Computed values

| Compound | Space group | Method | Vibrational free energy at 300 K by SCPH in a potential corrected to r2SCAN [meV per atom] | Anharmonicity σ at 300 K by SCPH in a potential corrected to r2SCAN+rVV10 |
|---|---|---|---|---|
| BiInTe2 | R-3m | self-consistent phonons (a learned potential corrected by r2SCAN+rVV10, on DFT's structure as the potential relaxed it when warm) | -84.4 | 0.333 |